Computed values

MgPt2RhO6 (Cmmm) by r2SCAN meta-GGA => C44 39.6 GPa, C55 70.8 GPa, C66 115 GPa